| crystal | symmetry | theory | result |
|---|---|---|---|
| tetragonal Ba2LaFe2O7 | No. 139 | r2SCAN+U | m(Fe) 3.74 Bohr magnetons |
| monoclinic K3Ba2AmO6 | No. 12 | r2SCAN | m(Am) 4.08 Bohr magnetons |